DFT results

At the r2SCAN with spin–orbit coupling level, electrons as charge carriers in Ca₂BiSbO₆ (R3) shows a Seebeck coefficient at 600 K and a carrier concentration of 1e+18 cm⁻³ of -674 μV K⁻¹, a Seebeck coefficient at 600 K and a carrier concentration of 1e+19 cm⁻³ of -476 μV K⁻¹, a Seebeck coefficient at 600 K and a carrier concentration of 1e+20 cm⁻³ of -282 μV K⁻¹ and a Seebeck coefficient at 600 K and a carrier concentration of 1e+21 cm⁻³ of -115 μV K⁻¹.
According to HSE06 with spin–orbit coupling, holes in HfZrS₆ (hafnium zirconium sulfide) (Pm) has a Seebeck coefficient at 600 K and a carrier concentration of 1e+18 cm⁻³ of 695 μV K⁻¹, a Seebeck coefficient at 600 K and a carrier concentration of 1e+19 cm⁻³ of 497 μV K⁻¹, a Seebeck coefficient at 600 K and a carrier concentration of 1e+20 cm⁻³ of 301 μV K⁻¹ and a Seebeck coefficient at 600 K and a carrier concentration of 1e+21 cm⁻³ of 126 μV K⁻¹.
According to r2SCAN with spin–orbit coupling, holes in MgZn₂TeO₆ (C2/c) has a Seebeck coefficient at 600 K and a carrier concentration of 1e+18 cm⁻³ of 831 μV K⁻¹, a Seebeck coefficient at 600 K and a carrier concentration of 1e+19 cm⁻³ of 632 μV K⁻¹, a Seebeck coefficient at 600 K and a carrier concentration of 1e+20 cm⁻³ of 434 μV K⁻¹ and a Seebeck coefficient at 600 K and a carrier concentration of 1e+21 cm⁻³ of 236 μV K⁻¹.
According to HSE06 with spin–orbit coupling, electrons as charge carriers in silver orthophosphate (C2/c) has a Seebeck coefficient at 600 K and a carrier concentration of 1e+18 cm⁻³ of -509 μV K⁻¹, a Seebeck coefficient at 600 K and a carrier concentration of 1e+19 cm⁻³ of -313 μV K⁻¹ and a Seebeck coefficient at 600 K and a carrier concentration of 1e+20 cm⁻³ of -136 μV K⁻¹.
At the r2SCAN with spin–orbit coupling level, holes in LiBaZr2F11 (I4/m) (remark: The holes are so heavy that they may hop rather than move in bands, which the calculation assumes) shows a Seebeck coefficient at 600 K and a carrier concentration of 1e+18 cm⁻³ of 779 μV K⁻¹, a Seebeck coefficient at 600 K and a carrier concentration of 1e+19 cm⁻³ of 581 μV K⁻¹, a Seebeck coefficient at 600 K and a carrier concentration of 1e+20 cm⁻³ of 382 μV K⁻¹ and a Seebeck coefficient at 600 K and a carrier concentration of 1e+21 cm⁻³ of 182 μV K⁻¹.
According to HSE06 with spin–orbit coupling, electrons as charge carriers in HfZrTiNi₃PdAs₄ (Pm) has a Seebeck coefficient at 600 K and a carrier concentration of 1e+18 cm⁻³ of -9 μV K⁻¹, a Seebeck coefficient at 600 K and a carrier concentration of 1e+19 cm⁻³ of -10 μV K⁻¹, a Seebeck coefficient at 600 K and a carrier concentration of 1e+20 cm⁻³ of -21 μV K⁻¹ and a Seebeck coefficient at 600 K and a carrier concentration of 1e+21 cm⁻³ of -72 μV K⁻¹.
According to HSE06 with spin–orbit coupling, holes in Ca₂Ga₂O₅ (calcium gallium oxide) (Ima2) has a Seebeck coefficient at 600 K and a carrier concentration of 1e+18 cm⁻³ of 658 μV K⁻¹, a Seebeck coefficient at 600 K and a carrier concentration of 1e+19 cm⁻³ of 460 μV K⁻¹, a Seebeck coefficient at 600 K and a carrier concentration of 1e+20 cm⁻³ of 262 μV K⁻¹ and a Seebeck coefficient at 600 K and a carrier concentration of 1e+21 cm⁻³ of 78 μV K⁻¹.
According to r2SCAN with spin–orbit coupling, holes in Ga₂Te₂S (Imm2) has a Seebeck coefficient at 600 K and a carrier concentration of 1e+18 cm⁻³ of 604 μV K⁻¹, a Seebeck coefficient at 600 K and a carrier concentration of 1e+19 cm⁻³ of 408 μV K⁻¹, a Seebeck coefficient at 600 K and a carrier concentration of 1e+20 cm⁻³ of 234 μV K⁻¹ and a Seebeck coefficient at 600 K and a carrier concentration of 1e+21 cm⁻³ of 110 μV K⁻¹.
According to HSE06 with spin–orbit coupling, holes in Sr₃SiO (Pnma) has a Seebeck coefficient at 600 K and a carrier concentration of 1e+18 cm⁻³ of 544 μV K⁻¹, a Seebeck coefficient at 600 K and a carrier concentration of 1e+19 cm⁻³ of 350 μV K⁻¹, a Seebeck coefficient at 600 K and a carrier concentration of 1e+20 cm⁻³ of 168 μV K⁻¹ and a Seebeck coefficient at 600 K and a carrier concentration of 1e+21 cm⁻³ of 44 μV K⁻¹.
According to HSE06 with spin–orbit coupling, holes in Ge₅Te₄Se (C2/m) has a Seebeck coefficient at 600 K and a carrier concentration of 1e+18 cm⁻³ of 288 μV K⁻¹, a Seebeck coefficient at 600 K and a carrier concentration of 1e+19 cm⁻³ of 245 μV K⁻¹, a Seebeck coefficient at 600 K and a carrier concentration of 1e+20 cm⁻³ of 147 μV K⁻¹ and a Seebeck coefficient at 600 K and a carrier concentration of 1e+21 cm⁻³ of 65 μV K⁻¹.
According to r2SCAN with spin–orbit coupling, holes in PbZnF₆ (lead zinc fluoride) (R3̄) has a Seebeck coefficient at 600 K and a carrier concentration of 1e+18 cm⁻³ of 825 μV K⁻¹, a Seebeck coefficient at 600 K and a carrier concentration of 1e+19 cm⁻³ of 626 μV K⁻¹, a Seebeck coefficient at 600 K and a carrier concentration of 1e+20 cm⁻³ of 428 μV K⁻¹ and a Seebeck coefficient at 600 K and a carrier concentration of 1e+21 cm⁻³ of 228 μV K⁻¹.
According to r2SCAN with spin–orbit coupling, electrons as charge carriers in KLiO (potassium lithium oxide) (Cmce) has a Seebeck coefficient at 600 K and a carrier concentration of 1e+18 cm⁻³ of -488 μV K⁻¹, a Seebeck coefficient at 600 K and a carrier concentration of 1e+19 cm⁻³ of -293 μV K⁻¹ and a Seebeck coefficient at 600 K and a carrier concentration of 1e+20 cm⁻³ of -121 μV K⁻¹.